{"formula": "InB3O6", "sg": "C2", "xc": "r2SCAN meta-GGA", "work of adhesion Wad on Ag(001) (r2SCAN) [J/m2]": 0.66, "r2SCAN interface energy with Ag(001) [J/m2]": 1.17, "wetting ratio Wad/2γ with Ag(001) (r²SCAN)": 0.33}